Computed values

* Cu2Al5 [P6_3/mmc]: EAM (force field) (remark: doubtful: it relaxed to a cell whose proportions differ from the given one's by over 8%) unit cell volume (28 atoms) 447.6 Å³
* Sr15LaBi12Br4 [I4/mmm]: r2SCAN+rVV10 unit cell volume 2404 Å³, number of atoms in the cell 64
* Ba2Pt7O18 [P-1]: r2SCAN cell volume V 327.8 Å³, number of formula units Z 1
* Ni4InSn7 [P-43m]: PBEsol conventional cell volume 236.4 Å³, number of atoms in the cell 12
* SrCaRuGa [Pm]: r2SCAN cell volume 249.2 Å³, number of atoms in the cell 8
* Sb2Se [I4_1/amd]: PET-OMAD-S (machine-learned potential) unit cell volume (12 atoms) 334.3 Å³
* Ni4Pt3 [R-3m]: r2SCAN unit cell volume (hexagonal axes) 273.4 Å³, number of atoms in the cell 21, volume per atom 13.02 Å³
* ordered ZrTiSi0.25Ge0.75 [I4mm]: PBEsol unit-cell volume (24 atoms) 420.4 Å³
* Nb2Se5 [I4/mmm]: PBE volume of the unit cell (Z = 2) 561.1 Å³
* Au4Al [Im-3m]: r2SCAN unit cell volume 197.0 Å³, number of formula units Z 2, volume per atom 19.70 Å³
* PdCuNiSn [Pmm2]: PBE unit-cell volume (8 atoms) 120.1 Å³
* Rb4NaAgLi2Te4 [I-42m]: TPSSh cell volume V 823.0 Å³, number of formula units Z 2
* SrSc2SnO6 [R32]: MACE-MPA-0 (machine-learned potential) cell volume V (hexagonal axes, Z = 3) 403.3 Å³, volume per atom 13.44 Å³
* Zn2PtO4 [Cm]: r2SCAN unit-cell volume (Z = 16) 1251 Å³, volume per atom 11.17 Å³
* Sr3AlWN5 [Cmcm]: r2SCAN conventional cell volume 746.4 Å³, number of atoms in the cell 40
* Cu2SiS3 [Imm2]: HSE06 volume of the conventional unit cell 213.7 Å³, number of atoms in the cell 12, volume per atom 17.81 Å³
* TiW2O8 [P-3m1]: rVV10 cell volume (11 atoms) 168.5 Å³, volume per atom 15.32 Å³
* Mg2CuGe [P2_1/m]: r2SCAN unit cell volume 137.9 Å³, number of formula units Z 2, volume per atom 17.24 Å³
* Ti2NbN2 [R3m]: PBE unit cell volume (hexagonal axes, Z = 3) 174.8 Å³
* fcc copper: LAK volume of the conventional unit cell (4 atoms) 48.73 Å³
* titanium(IV) sulfide [P-3m1]: r2SCAN+rVV10 unit cell volume (Z = 1) 57.76 Å³
* ScCoPt2 [P4/mmm]: r2SCAN cell volume (Z = 1) 60.01 Å³
* BaSr2Si6 [R-3]: r2SCAN volume of the conventional unit cell (hexagonal axes) 654.1 Å³, number of atoms in the cell 27, volume per atom 24.23 Å³
* KBaAu3Sb2 [R-3m]: r2SCAN+rVV10 cell volume (hexagonal axes) 630.6 Å³, number of atoms in the cell 21